ZrSe2 (P21/m) / r²SCAN / band center of the strongest IR absorption: 187 cm^-1 / absolute infrared intensity of the most intense band: 483 km/mol / combined IR intensity of all vibrational modes: 1173 km/mol / highest infrared-active longitudinal optical mode frequency: 261 cm^-1